Computed values

When nitrogen replacing oxygen (NO) in K3OCl (Pnma, No. 62) is calculated with the study of a defect (r2SCAN+rVV10, against HSE06's band edges), the mid-gap defect formation energy in the most favourable chemical-potential limit is 2.63 eV. When brucite MgH2O2 (P-3m1) (+2% biaxial strain in the (0001) plane) is calculated with PBE+D3(BJ), the strain perpendicular to the (0001) plane is -0.735 %. We ran PBE on GaAlPSb (P3m1) (remark: doubtful: the gap is so narrow that the bands may be inverted) and found that its reciprocal of the direction-averaged inverse hole effective mass is 0.167 mₑ. When oldhamite (calcium sulfide) is calculated with PBEsol, the average electron effective mass is 0.40 mₑ. When a neutral As vacancy in chalcopyrite MgSiAs2 (I-42d) (32-atom cell) is calculated with r2SCAN, the total spin moment ms of the cell is 0.999 μB and the max. atomic spin moment ms is 0.115 μB. When YGaN2 (P3m1) (-2.25% biaxial strain in the (11-20) plane) is calculated with PBEsol, the G_Hill is 35.73 GPa, the aggregate Young's modulus Y (VRH) is 98.63 GPa, the elastic strain energy is 8.292 meV per atom, the mean in-plane stress (negative in compression) is -3.652 GPa and the Poisson's ratio (Hill) is 0.380. We ran r2SCAN on AuIn2 (R-3m, No. 166) and found that its density ρ is 9.54 g/cc, its decomposition energy (negative if stable) is 140 meV per atom, its E_coh per atom is 2.91 eV per atom and its DOS at the Fermi level is 0.27 per eV per atom. In the lab, AuIn2 (Fm-3m) shows a density of 10.3 g/cm³. When Nb2TcOs (Fm-3m, No. 225) is calculated with r2SCAN, the density ρ is 12.31 g/cc, the decomposition energy (negative if stable) is 4 meV per atom, the E_coh per atom is 7.15 eV per atom and the DOS at the Fermi level is 0.71 per eV per atom.